Calculated properties

LiTbO$_2$ (space group Pnma), (100) slab, O termination above Li by r2SCAN => outward shift δz of outer O atoms with respect to mid-slab -0.27 Å
TmAu$_3$ (space group Pmmn), (001) slab, 2 Au termination above TmAu by r2SCAN => outward shift δz of outer Au atoms with respect to mid-slab -0.08 Å
In2Te2S (space group Imm2), (110) surface, ending in Te over In by r²SCAN+rVV10 => outward shift δz of outer Te atoms with respect to mid-slab 0.21 Å
cordierite (Mg$_2$Al$_4$Si$_5$O$_{18}$), (111) slab, a half layer of O termination above O by r2SCAN => outward shift δz of outer O atoms with respect to mid-slab -0.06 Å
Bi$_2$MnSe$_4$ (space group C2/m), (101) slab, Se termination above Se and Se by r²SCAN+rVV10 => outward shift δz of outer Se atoms with respect to mid-slab 0.02 Å
tetragonal GdNbO$_4$, (001) slab, 2 O termination above GdNb by r2SCAN => outward shift δz of outer O atoms with respect to mid-slab -0.09 Å
UPr₂Se₅(001) surface (space group Pnma), Se termination above 3 Se by r²SCAN+rVV10 => outward shift δz of outer Se atoms with respect to mid-slab -0.01 Å
Tl$_2$MnF$_5$·H$_2$O (space group Cmcm), (100) slab, Tl termination above F by r²SCAN+U+rVV10 => outward shift δz of outer Tl atoms with respect to mid-slab -0.10 Å
Zr$_4$GaN$_2$ (space group Cmcm), (130) slab, Ga termination above Zr by r2SCAN => outward shift δz of outer Ga atoms with respect to mid-slab 0.21 Å
Bi$_3$In$_3$S$_8$ (space group R$\bar{3}$m), (01$\bar{1}$2) slab, a half layer of Bi$_2$S$_2$ termination above S by r²SCAN+rVV10 => outward shift δz of outer S atoms with respect to mid-slab -0.13 Å, outward shift δz of outer Bi atoms with respect to mid-slab -0.49 Å
CO2 (space group P42/mnm), (100) surface, ending in O over C by r²SCAN+rVV10 => outward shift δz of outer O atoms with respect to mid-slab 0.11 Å
Al$_2$GeS (space group I$\bar{4}$2d), (001) slab, a half layer of Al termination above GeS by r2SCAN => outward shift δz of outer Al atoms with respect to mid-slab -1.74 Å
IrF$_3$ (space group R$\bar{3}$c), (0001) slab, a half layer of Ir termination above 3 F by r2SCAN => outward shift δz of outer Ir atoms with respect to mid-slab -0.72 Å
Ti6N (space group P-31m), (10-10) surface, ending in 2 Ti over Ti2N by r2SCAN => outward shift δz of outer Ti atoms with respect to mid-slab -0.08 Å
chalcopyrite BeSiN2 (space group I-42d), (102) surface, ending in BeSiN2 over BeSiN2 by r2SCAN => outward shift δz of outer Be atoms with respect to mid-slab -0.19 Å, outward shift δz of outer Si atoms with respect to mid-slab -0.21 Å
Y$_2$PtS (space group Cmcm), (010) slab, S termination above Y by r2SCAN => outward shift δz of outer S atoms with respect to mid-slab 0.08 Å